[DFT-HSE06] FeIrO₄ (Cmmm): calculated electronic band gap = 0.57 eV